Simulation summary

## CaNi$_4$Sn$_2$ (I4/mcm, no. 140)
r²SCAN results
unit cell volume (Z = 4): 455.3 Å³

## alpha-GaGeTe
LDA results
cell volume V (hexagonal axes, Z = 6): 486.3 Å³